First-principles data

formula, symmetry, functional, spacing between the uppermost valence band and the next one of like spin [eV]
trigonal SrGeRuO₆, P3̄1c, DFT-r2SCAN, 0.02
KFeTiS3, Cmcm, DFT-r2SCAN, 0.01